DFT results

[r2SCAN] Zr₃C₂P in P6₃/mmc: average net Bader charge per Zr atom = 1.91 e, average net Bader charge per C atom = -2.09 e, average net Bader charge per P atom = -1.54 e
[r2SCAN+U] Li₅CrCl₈ in Cmmm: mean phonon frequency ⟨ω⟩ for Li atoms = 244 cm^-1, mean phonon frequency ⟨ω⟩ for Cr atoms = 248 cm^-1, mean phonon frequency ⟨ω⟩ for Cl atoms = 170 cm^-1
[r2SCAN] Mo₆Fe₃RhN₂ in P2₁: magnetic moment per atom = 0.67 μB per atom
[PBEsol] La₃Pt₃Ni(100) in Imm2, d_slab = 10.1 Å: calculated band gap Eg = 0.00 eV
[r2SCAN+D3(BJ)] NbS₂ in P6₃/mmc: mean atomic volume = 19.1 Å^3/atom
[TASK] Li2TaNbO6 in Amm2, +0.5% biaxial strain in the (001) plane: calculated Eg^dir = 4.607 eV
[HSE06] La5Ti5O17 in Pnnm: largest sphere-integrated Ti moment magnitude = 0.23 μ_B
[r2SCAN + SOC] La₂Ti₃O₉ in P1̄, p-type carriers: Seebeck coefficient S at T = 300 K and doping concentration 1e+18 cm⁻³ = 694 uV/K, Seebeck coefficient S at T = 300 K and doping concentration 1e+19 cm⁻³ = 496 uV/K, Seebeck coefficient S at T = 300 K and doping concentration 1e+20 cm⁻³ = 298 uV/K, Seebeck coefficient S at T = 300 K and doping concentration 1e+21 cm⁻³ = 108 uV/K
[r2SCANh] Pd₂TiO₆ in P2/m: enthalpy of formation = -1.36 eV/atom
[r2SCAN] HfRh₂Sn₂ in Pmmn: hafnium 5d occupation number per atom = 2.8, centroid of the occupied Hf 5d PDOS (EF = 0) = -3.01 eV, rhodium 4d occupation number per atom = 8.4, centroid of the occupied Rh 4d PDOS (EF = 0) = -3.04 eV, tin 5s occupation number per atom = 1.3, centroid of the occupied Sn 5s PDOS (EF = 0) = -8.08 eV
[r2SCAN] TmPdGa₂ in Cmcm: reflectivity at 450 nm = 49 %, reflectivity at 550 nm = 53 %, reflectivity at 633 nm = 54 %, reflectivity at 650 nm = 55 %
[r2SCAN+U] Rb₃Cr(OH)₆ in R3̄c: average spin moment ms per Cr site including the moments it induces = 3 μ_B
[r2SCAN+rVV10] AgIn₄SbSe₈ in R3m, evaluated at temperature T = 300 K: phonon frequency below which 50% of the heat is carried = 21 cm^-1, phonon frequency below which 90% of the heat is carried = 80 cm^-1
[r2SCAN] CrCu₂ScN in P4/mmm (remark: doubtful: a reported test of magnetic order or of stability may not show what is said of it): max. atomic spin moment ms = 2.612 μ_B
[r2SCAN+rVV10] HfSiO₄(110) with a monoclinic Ga₂O₃(100) overlayer: work per unit area to separate the interface into two free surfaces = 0.90 J/m2, shortest interfacial contact distance = 1.95 Å, interface dipole = -0.04 eV
[r2SCAN] MnCo5Zn2 in I4/mmm: magnetic moment per atom = 0.00 μB per atom
[r2SCAN] Pd₄Pt₃Ag₂ in C2/m: average net Bader charge per Pd atom = 0.06 e, average net Bader charge per Pt atom = -0.23 e, average net Bader charge per Ag atom = 0.22 e
[r2SCAN] CaFe2ScN3 in P42/mmc: enthalpy of formation = -0.95 eV/atom
[HSE06] amorphous Si79Y11Sr10 oxide (remark: a learned potential made the glass): calculated gap with tail states = 5.848 eV
[r2SCAN+rVV10] RbTiSe₂(001) in C2/c, d_slab = 11.0 Å: surface EA = 4.03 eV
[r2SCAN] hcp Ru in P6₃/mmc: modulus of rigidity (G) = 209 GPa, modulus of elasticity = 520 GPa, Poisson coefficient = 0.25, theoretical density = 12.4 g/cm³, bulk modulus (K) = 340 GPa, universal elastic anisotropy index = 0.03 [experiment: shear modulus = 168.6 GPa, Young's modulus = 431.49 GPa (hcp), Poisson's ratio = 0.25 (hcp, 298 K, annealed), density = 12.3 g/cm³ (hcp, 293 K), bulk modulus = 320.8 GPa (300 K)]
[r2SCAN] KRu₄O₈ in I4/m: modulus of rigidity (G) = 53 GPa
[r2SCAN+rVV10] rhombohedral graphite (C), uniaxial strain ε = +2% along [112̄0]: strain energy = 11.33 meV per atom, tension-positive uniaxial stress = 20.44 GPa
[r2SCAN] CaAcSnN3 in Pmmn: DOS effective mass md* of the conduction band = 0.28 m_0, conduction band effective density of states Nc at 300 K = 3.7e+18 cm^-3, gap to the next-higher conduction band = 0.60 eV, hole effective mass = 0.69 m_0, hole density-of-states effective mass = 1.7 m_0, hole effective density of states (Nv) at 300 K = 5.4e+19 cm^-3